Computed values

crystal & symmetry & system & method & result \\
\hline
Tm2V2O7 & Fd-3m, cubic & - & r²SCAN+U & phonon entropy at 50 K 23 J/(mol K); phonon entropy at 100 K 68 J/(mol K); phonon entropy at 200 K 161 J/(mol K); phonon entropy at 298 K 238 J/(mol K); phonon entropy at 600 K 405 J/(mol K); phonon entropy at 1000 K 539 J/(mol K) \\
MgCd2ZnO4 & Imma, orthorhombic & - & r2SCAN & CV,m at 50 K 28.8 J/(mol K); CV,m at 100 K 80.0 J/(mol K); CV,m at 200 K 144.0 J/(mol K); CV,m at 298 K 169.6 J/(mol K); CV,m at 600 K 191.2 J/(mol K); CV,m at 1000 K 196.8 J/(mol K) \\
Y8PtCu2 & C2/m, monoclinic & - & r2SCAN & E above hull 48 meV/atom; cohesive energy per atom 4.54 eV atom⁻¹; DOS at EF 0.75 per eV per atom; band-structure Sommerfeld coefficient γ_band 19.4 mJ/(mol K²); theoretical density 5.96 g/cm^3; formation energy E_f calculated with spin–orbit coupling (SOC) -0.312 eV atom⁻¹ \\
CrV2MoN4 & P-3m1, trigonal & biaxial ε∥ = +2%, (0001) plane & PBEsol+DMFT & Sommerfeld coefficient 12.296 mJ/(mol K²) \\
Hf2TiFe3 & P4/mmm, tetragonal & - & r2SCAN & E above hull 74 meV/atom; cohesive energy per atom 5.36 eV atom⁻¹; DOS at EF 0.31 per eV per atom; band-structure Sommerfeld coefficient γ_band 4.44 mJ/(mol K²); theoretical density 10.91 g/cm^3; formation energy E_f calculated with spin–orbit coupling (SOC) -0.140 eV atom⁻¹ \\
MnGaAlSe4 & I-4, tetragonal & - & r²SCAN+rVV10 & phonon entropy at 50 K 32.2 J/(mol K); phonon entropy at 100 K 88.2 J/(mol K); phonon entropy at 200 K 177.8 J/(mol K); phonon entropy at 298 K 240.1 J/(mol K); phonon entropy at 600 K 357.0 J/(mol K); phonon entropy at 1000 K 445.2 J/(mol K) \\
Sr2TiRuO6 & I4/m, tetragonal & - & r2SCAN & phonon entropy at 50 K 13 J/(mol K); phonon entropy at 100 K 54 J/(mol K); phonon entropy at 200 K 142 J/(mol K); phonon entropy at 298 K 216 J/(mol K); phonon entropy at 600 K 370 J/(mol K); phonon entropy at 1000 K 492 J/(mol K) \\
Hf2Ir3Zn2 & C2/m, monoclinic & - & r2SCAN & E above hull 87 meV/atom; cohesive energy per atom 6.02 eV atom⁻¹; DOS at EF 0.40 per eV per atom; band-structure Sommerfeld coefficient γ_band 6.58 mJ/(mol K²); theoretical density 15.48 g/cm^3; formation energy E_f calculated with spin–orbit coupling (SOC) -0.717 eV atom⁻¹ \\
Pm3Er & P6_3/mmc, hexagonal & - & r²SCAN, quasi-harmonic to first order, at constant pressure, with the electrons' part, if any & r2SCAN isobaric heat capacity at 300 K 102.4 J/(mol K) \\
BaNi8As4 & I4/m, tetragonal & - & r2SCAN & E above hull 18 meV/atom; cohesive energy per atom 4.36 eV atom⁻¹; DOS at EF 0.63 per eV per atom; band-structure Sommerfeld coefficient γ_band 19.4 mJ/(mol K²); theoretical density 7.83 g/cm^3 \\
BaSb & P-62m & - & r²SCAN+rVV10 & CV,m at 50 K 30.6 J/(mol K); CV,m at 100 K 43.4 J/(mol K); CV,m at 200 K 48.2 J/(mol K); CV,m at 298 K 49.0 J/(mol K); CV,m at 600 K 49.6 J/(mol K); CV,m at 1000 K 49.8 J/(mol K) \\
HfZr4N4 & I4/m, tetragonal & - & r2SCAN & E above hull 27 meV/atom; cohesive energy per atom 7.11 eV atom⁻¹; DOS at EF 0.45 per eV per atom; band-structure Sommerfeld coefficient γ_band 9.54 mJ/(mol K²); theoretical density 8.29 g/cm^3; formation energy E_f calculated with spin–orbit coupling (SOC) -1.743 eV atom⁻¹ \\